Task: estimate the r2SCAN with HSE06 band edges result for a S vacancy (V_{S}) in monoclinic Zn₂TeS (Cm) (2a site at x = 0.92, y = 0, z = 0.28, growth conditions giving the lowest defect formation energy) (remark: further charges may be stable).
Answer: formation energy with the Fermi level at midgap 1.86 eV

Task: estimate the r2SCAN+rVV10 result for amorphous aluminum zirconium hafnium oxynitride (Zr/(Al+Zr+Hf) = 0.26, Hf/(Al+Zr+Hf) = 0.18, N/(N+O) = 0.5) (remark: a learned potential made the glass).
Answer: harmonic specific heat at 500 K 0.555 kJ/(kg K) and harmonic specific heat at 600 K 0.580 kJ/(kg K)

Q: What does r²SCAN give for monoclinic SbO(AsO₄) (C2/c) (T = 300 K)?
A: The median mean free path (MFP) of heat-conducting phonons is 53 nm, the median speed of heat-carrying phonons is 3.2 km/s and the median phonon scattering time for heat-carrying modes is 14 ps.

Task: estimate the r²SCAN result for orthorhombic La₂Au₂Ge₃ (Cmcm).
Answer: unscreened Drude plasma energy 2.68 eV, lowest bare plasma energy over all polarisations 2.16 eV, lowest plasmon energy 13.46 eV, fraction of incident sunlight absorbed by an opaque specimen 45 %, daylight transmittance of a 10 nm film 22 % and energy width ΔE of the hyperbolic window 0.00 eV

Task: estimate the r²SCAN result for lithium tungstate-I (T = 600 K).
Answer: phonon frequency below which 50% of the heat is carried for a grain size of 100 nm 37 cm-1 and phonon frequency below which 90% of the heat is carried for a grain size of 100 nm 170 cm-1

Q: What does r2SCAN+rVV10 shifted to the HSE06 gap give for monoclinic Fr₂VSeS₂ (C2/m)?
A: The calculated absorption onset energy minus bandgap is 0.11 eV, the direct-transition absorption onset at α = 10 × 10⁴ cm⁻¹ is 3.32 eV, the direct optical absorption coefficient α at λ = 589 nm is 0.00 per μm and the ideal solar cell efficiency for a 0.5 μm thick absorber with direct absorption only is 11.5 %.

Task: estimate the HSE result for monoclinic Ag₂Al₂SSe₃ (C2) (uniaxial [100] strain of +1.2%).
Answer: calculated band gap 2.49 eV

Q: What does r2SCAN+rVV10 with HSE06 band edges give for interstitial H in ReI3 (P21/m)?
A: The number of unpaired electrons in the +1 charge state is 0.00, the number of unpaired electrons in the 0 charge state is 1 and the number of unpaired electrons in the -1 charge state is 0.00.

Q: What does r²SCAN give for hexagonal CePdSn (P-62m)?
A: The EFG V_zz (Sn) is 10.4 ×10²¹ V/m² and the (V_xx − V_yy)/V_zz at the Sn site is 0.11.

Q: What does r2SCAN+rVV10 give for B2 PrMg(110) on an α-SrUO₄(11-20) substrate?
A: The minimum interfacial distance is 1.99 angstrom and the interface dipole potential is 0.631 eV.

Q: What does r²SCAN give for tetragonal Rh₃SnB (P4/mbm)?
A: The stiffness matrix element C11 is 313 GPa, the stiffness matrix element C12 is 170 GPa, the stiffness matrix element C13 is 159 GPa, the stiffness matrix element C33 is 351 GPa, the stiffness matrix element C44 is 62.3 GPa and the stiffness matrix element C66 is 86.5 GPa.

Task: estimate the r²SCAN result for HoCr2Si2 (I4/mmm).
Answer: n(Ho 5d) per atom summed over filled states 2.3, mean energy of the filled holmium 5d states measured from the Fermi level -2.51 eV, n(Cr 3d) per atom summed over filled states 5.0, mean energy of the filled chromium 3d states measured from the Fermi level -2.00 eV, n(Si 3p) per atom summed over filled states 3.1 and mean energy of the filled silicon 3p states measured from the Fermi level -3.09 eV

Task: estimate the r²SCAN result for tetragonal Sr₂Au₄Ge₃Sb (P-4m2).
Answer: NN Au–Ge separation 2.51 angstrom, NN Au–Sb separation 2.78 angstrom and NN Sr–Au separation 3.45 angstrom

Q: What does r2SCAN+rVV10 give for cubic Ir(100) on an orthorhombic K₂Se₃(010) substrate?
A: The minimum interfacial distance is 2.44 angstrom and the interface dipole potential is 1.68 eV.

Q: What does r²SCAN give for tetragonal IrGa₃ (P4₂/mnm)?
A: The linear pressure coefficient of E_g is 9.0 meV/GPa, the calculated dE_g/d ln V is -1.06 eV, the calculated V(∂E_g^dir/∂V) is -1.06 eV and the K is 118 GPa.

Task: estimate the r²SCAN result for orthorhombic magnesium dititanate (MgTi₂O₅) (Cmc2₁).
Answer: powder SHG coefficient 2.01 pm/V, largest nonlinear optical coefficient d with fundamental and second harmonic polarised in the same direction 4.73 pm/V and Miller coefficient 0.034 pm/V

Q: What does HSE06+BSE give for the (010) face of orthorhombic Ca₂SnSe₄ (Pbam) (thickness t = 5.8 Å)?
A: The lowest direct exciton binding energy is 1.050 eV and the excitation energy of the lowest-lying bright excitonic state is 0.889 eV.

Task: estimate the r2SCAN+rVV10 result for triclinic InSe₃ (P1).
Answer: specific heat at constant volume at 298 K 0.272 kJ/(kg K)

Task: estimate the HSE result for the (010) face of monoclinic Zn₃Se₂S (Cc) (Zn₂Se₂-terminated, with Zn₂SeS beneath, from the bulk band edges).
Answer: surface ionization potential 6.38 eV

Task: estimate the GGA-PBEsol result for trigonal Pd₂Tl₃ (P-3m1).
Answer: lowest optical-branch frequency at the BZ center (negative for an imaginary mode) 62.50 cm-1

Task: estimate the PET-MAD-S 1.6 (machine-learned potential) result for tetragonal Cd₂SnGeAs₄ (I-42m).
Answer: lowest optical-branch frequency at the BZ center (negative for an imaginary mode) 53.83 cm-1, lattice thermal conductivity at 300 K, averaged over x, y and z 8.539 W m⁻¹ K⁻¹, 300 K lattice thermal conductivity (LTC) transverse to the c axis 9.062 W m⁻¹ K⁻¹, c-axis κ_lat at 300 K 7.493 W m⁻¹ K⁻¹ and average κ_L at 300 K (isotopically pure) 8.698 W m⁻¹ K⁻¹

Q: What does PET-OMat-S (machine-learned potential) give for monoclinic CuHg₂GaSe₄ (C2)?
A: The volume is 26.4 Å3/atom.

Task: estimate the r2SCAN+rVV10 result for tetragonal YSi₂(001) on a sulvanite-type Cu₃VSe₄(100) substrate.
Answer: minimum interfacial distance 2.29 angstrom

Task: estimate the r²SCAN result for GaAl2N3 (Cc).
Answer: conduction-band effective mass 0.29 m_e

Q: What does r²SCAN give for orthorhombic Ca₃Ag₄Ge₄ (Immm)?
A: The volume-normalised absorption cross-section of a small spherical particle in water over 400–700 nm is 15 μm²/μm³ and the volume-normalised absorption cross-section of a small spherical particle in water over 700–1350 nm is 11 μm²/μm³.

Task: estimate the r²SCAN result for Mg2MnPN4 (Fmm2).
Answer: magnetization M 0.00 μB per atom

Q: What does r2SCAN+rVV10 give for monoclinic Ga₂TeSe₂ (Cc)?
A: The calculated spin-orbit-corrected direct band-gap energy is 1.32 eV.

Task: estimate the r²SCAN result for triclinic AgPbAsO₄ (P-1).
Answer: EFG V_zz (Ag) -16.2 ×10²¹ V/m², (V_xx − V_yy)/V_zz at the Ag site 0.56, EFG V_zz (Pb) -19.1 ×10²¹ V/m², (V_xx − V_yy)/V_zz at the Pb site 0.58, EFG V_zz (As) -1.03 ×10²¹ V/m² and (V_xx − V_yy)/V_zz at the As site 0.67

Q: What does HSE06 + spin-orbit coupling give for mobile electrons in tetragonal CuAl₃P₂Se₂ (P-4m2)?
A: The thermopower S with 1e+18 carriers/cm³ at 900 K is -616 uV/K, the thermopower S with 1e+19 carriers/cm³ at 900 K is -418 uV/K, the thermopower S with 1e+20 carriers/cm³ at 900 K is -228 uV/K and the thermopower S with 1e+21 carriers/cm³ at 900 K is -81 uV/K.

Task: estimate the HSE result for orthorhombic Rb₂AuBr₃Cl (Amm2).
Answer: formation enthalpy -1.23 eV atom⁻¹

Task: estimate the r²SCAN result for tetragonal MnRu₄Ga₃ (I4/mmm).
Answer: NN Mn–Ru separation 2.59 angstrom and NN Ru–Ga separation 2.59 angstrom

Task: estimate the r²SCAN result for monoclinic TlEuOs₂O₈ (C2/c).
Answer: density of states at the Fermi level 0.38 per eV per atom